## cubic LaIn3 (space group Pm-3m), cell parameters taken from CaIn3
GGA-PBEsol results
remark: without LO-TO splitting
ω_max(Γ): 158 cm⁻¹

## hexagonal Sc2WB6 (space group P6/mmm)
GGA-PBEsol results
remark: without LO-TO splitting
ω_max(Γ): 875 cm⁻¹

## ε-Ag3Sn (space group Pmmn)
r²SCAN results
remark: without LO-TO splitting
ω_max(Γ): 154 cm⁻¹

## rhombohedral In3Ga4P3Sb4 (space group R3m)
PET-MAD-S 1.6 (machine-learned potential) results
remark: without LO-TO splitting
ω_max(Γ): 345 cm⁻¹

## Y2CoPtB (space group P4/mmm)
GGA-PBEsol results
remark: without LO-TO splitting
ω_max(Γ): 782 cm⁻¹

## trigonal Ti2SiWC4 (space group P3m1)
HSE results
remark: without LO-TO splitting
ω_max(Γ): 785 cm⁻¹

## double perovskite Nd2MgIrO6
r²SCAN results
remark: without LO-TO splitting
ω_max(Γ): 693 cm⁻¹

## hexagonal Ca3AlAsO3 (space group P63/mmc)
r²SCAN+D4 results
remark: without LO-TO splitting
ω_max(Γ): 992 cm⁻¹

## pyrochlore Lu2Sn2O7
GGA-PBEsol results
remark: without LO-TO splitting
ω_max(Γ): 734 cm⁻¹

## tetragonal CdGaAlSiAs4 (space group I-4)
r²SCANh results
remark: without LO-TO splitting
ω_max(Γ): 403 cm⁻¹

## InGaZnO4 (space group R3m), -1% uniaxial strain along [0001]
GGA-PBEsol results
remark: without LO-TO splitting
ω_max(Γ): 635 cm⁻¹

## Ge4SnSSe4 (space group R3m), +0.75% uniaxial strain along [1-100]
PET-MAD-S 1.6 (machine-learned potential) results
remark: without LO-TO splitting
ω_max(Γ): 258 cm⁻¹

## orthorhombic Ti2NbMoSi4 (space group Pmm2)
GGA-PBEsol results
remark: without LO-TO splitting
ω_max(Γ): 426 cm⁻¹

## Ir2PdZn3 (space group Cmmm)
GGA-PBEsol results
remark: without LO-TO splitting
ω_max(Γ): 238 cm⁻¹

## monoclinic InGa2Al3As4Sb2 (space group Cm), uniaxially strained by +1.5% along [100]
GGA-PBEsol results
remark: without LO-TO splitting
ω_max(Γ): 347 cm⁻¹

## orthorhombic KMgPO4 (space group Pna21)
r²SCAN results
remark: without LO-TO splitting
ω_max(Γ): 1140 cm⁻¹